DFT results

Calculations on rock-salt magnesium monosulfide (+2% (001) biaxial strain) with PBE+D3(BJ) yield an electron effective mass of 0.34 m_0.
With r2SCAN, we obtain for BiOsTcO6 (space group P-31c) a crystal density of 8.38 g/cm^3, a decomposition energy (negative if stable) of 34 meV atom⁻¹ and an E$_{coh}$ per atom of 5.09 eV atom⁻¹.